At the DFT-r2SCAN level, ScAl₂CON in R3̄m, no. 166 shows a highest polar LO phonon frequency of 833 cm^-1.
At the r²SCAN+U and HSE06 level, monazite cerous phosphate shows a highest polar LO phonon frequency of 1169 cm^-1.